First-principles data

tetragonal W-Ta-Ni compound W$_2$Ta$_3$Ni (P4/mmm, #123) by r2SCAN+rVV10 -> unit cell volume 95.18 Å³, number of atoms in the cell 6
orthorhombic CSi$_9$ (Imm2, #44) by GFN1-xTB (tight binding) -> unit cell volume 388.0 Å³, number of atoms in the cell 20
SiC (P-6m2) by PET-OMat-S (machine-learned potential) -> unit cell volume 44.49 Å³, number of formula units Z 2, volume per atom 11.12 Å³
rhombohedral lanthanum bismuth oxide (La$_3$BiO$_6$) (R$\bar{3}$, #148) by SCAN+rVV10 -> unit cell volume (hexagonal axes, 60 atoms) 1074 Å³
trigonal titanium vanadium indium boride (TiV$_3$In$_2$B$_2$) (P3m1, #156) by SevenNet-0 (machine-learned potential) -> unit cell volume 116.8 Å³, number of formula units Z 1, volume per atom 14.60 Å³
NaPS2 (Cc) by r²SCAN -> unit cell volume 368.7 Å³, number of atoms in the cell 16
cubic Ta-Nb-W compound TaNbW$_4$ (F$\bar{4}$3m, #216) by GGA-PBEsol -> unit cell volume 410.6 Å³, number of formula units Z 4
orthorhombic YSiNO$_2$ (Imma, #74) by r²SCAN -> unit cell volume (Z = 4) 190.9 Å³